Calculated properties

Q: What does DFT-r2SCAN give for the V$_\text{O}$–Ta$_\text{Zr}$ center in monoclinic ZrO$_{2}$ (P2$_{1}$/c)?
A: The binding energy E$_{b}$ (energy cost of separating the pair) for Ta$_\text{Zr}$ (q = +1) + V$_\text{O}$ (q = +2) -> (Ta$_\text{Zr}$–V$_\text{O}$) (q = +3) is -0.32 eV, the binding energy E$_{b}$ (energy cost of separating the pair) for Ta$_\text{Zr}$ (q = +1) + V$_\text{O}$ (q = +1) -> (Ta$_\text{Zr}$–V$_\text{O}$) (q = +2) is -0.07 eV, the binding energy E$_{b}$ (energy cost of separating the pair) for Ta$_\text{Zr}$ (q = +1) + V$_\text{O}$ (q = 0) -> (Ta$_\text{Zr}$–V$_\text{O}$) (q = +1) is 0.34 eV, the binding energy E$_{b}$ (energy cost of separating the pair) for Ta$_\text{Zr}$ (q = 0) + V$_\text{O}$ (q = 0) -> (Ta$_\text{Zr}$–V$_\text{O}$) (q = 0) is 0.57 eV and the binding energy E$_{b}$ (energy cost of separating the pair) for Ta$_\text{Zr}$ (q = 0) + V$_\text{O}$ (q = -1) -> (Ta$_\text{Zr}$–V$_\text{O}$) (q = -1) is 0.66 eV.

Q: What does DFT-HSE06 give for the V$_\text{Se}$–V$_\text{Se}$ center in 2H-WSe$_{2}$?
A: The binding energy E$_{b}$ (energy cost of separating the pair) for E$_{F}$ at the VBM is 0.52 eV, the binding energy E$_{b}$ (energy cost of separating the pair) for E$_{F}$ at midgap is 0.52 eV, the binding energy E$_{b}$ (energy cost of separating the pair) for E$_{F}$ at the CBM is 0.31 eV and the binding energy E$_{b}$ (energy cost of separating the pair) for neutral defects is 0.52 eV.

Q: What does PBE0 give for the H$_\text{i}$–H$_\text{i}$ center in ZrHfO$_{4}$ (Pc) (alloy with ordered site occupancy)?
A: The binding energy E$_{b}$ (energy cost of separating the pair) for H$_\text{i}$ (q = +1) + H$_\text{i}$ (q = +1) -> (H$_\text{i}$–H$_\text{i}$) (q = +2) is -0.14 eV, the binding energy E$_{b}$ (energy cost of separating the pair) for H$_\text{i}$ (q = -1) + H$_\text{i}$ (q = +1) -> (H$_\text{i}$–H$_\text{i}$) (q = 0) is 0.27 eV and the binding energy E$_{b}$ (energy cost of separating the pair) for H$_\text{i}$ (q = -1) + H$_\text{i}$ (q = -1) -> (H$_\text{i}$–H$_\text{i}$) (q = -2) is 0.35 eV.

Task: estimate the DFT-HSE06 result for the V$_\text{Si}$–B$_\text{Si}$ center in zinc-blende SiGe (F-43m) (alloy with ordered site occupancy) (remark: B_Si–v_Si can rearrange into a lower defect; B_Si(-1) can rearrange into a lower defect).
Answer: binding energy E$_{b}$ (energy cost of separating the pair) for E$_{F}$ at midgap 0.02 eV and binding energy E$_{b}$ (energy cost of separating the pair) for neutral defects 0.59 eV

Q: What does PBE0 give for the F$_\text{O}$–F$_\text{O}$ center in wurtzite ZnO (P6$_{3}$mc)?
A: The binding energy E$_{b}$ (energy cost of separating the pair) for F$_\text{O}$ (q = +1) + F$_\text{O}$ (q = +1) -> (F$_\text{O}$–F$_\text{O}$) (q = +2) is -0.49 eV.

Q: What does DFT-r2SCAN give for the Pt$_\text{Si}$–B$_\text{Si}$ center in diamond cubic Si?
A: The binding energy E$_{b}$ (energy cost of separating the pair) for B$_\text{Si}$ (q = -1) + Pt$_\text{Si}$ (q = +2) -> (B$_\text{Si}$–Pt$_\text{Si}$) (q = +1) is 0.57 eV, the binding energy E$_{b}$ (energy cost of separating the pair) for B$_\text{Si}$ (q = -1) + Pt$_\text{Si}$ (q = +1) -> (B$_\text{Si}$–Pt$_\text{Si}$) (q = 0) is 0.35 eV and the binding energy E$_{b}$ (energy cost of separating the pair) for B$_\text{Si}$ (q = -1) + Pt$_\text{Si}$ (q = 0) -> (B$_\text{Si}$–Pt$_\text{Si}$) (q = -1) is 0.05 eV.

Q: What does DFT-r2SCAN give for the H$_\text{i}$–V$_\text{N}$ center in alpha-GaN?
A: The binding energy E$_{b}$ (energy cost of separating the pair) for V$_\text{N}$ (q = +1) + H$_\text{i}$ (q = -1) -> (V$_\text{N}$–H$_\text{i}$) (q = 0) is 1.94 eV.

Task: estimate the DFT-r2SCAN result for the V$_\text{Si}$–Ti$_\text{Si}$ center in 4H-SiC (remark: Ti_Si–v_Si can rearrange into a lower defect; v_Si can rearrange into a lower defect).
Answer: binding energy E$_{b}$ (energy cost of separating the pair) for Ti$_\text{Si}$ (q = 0) + V$_\text{Si}$ (q = -2) -> (Ti$_\text{Si}$–V$_\text{Si}$) (q = -2) 0.43 eV and binding energy E$_{b}$ (energy cost of separating the pair) for Ti$_\text{Si}$ (q = 0) + V$_\text{Si}$ (q = -3) -> (Ti$_\text{Si}$–V$_\text{Si}$) (q = -3) 0.52 eV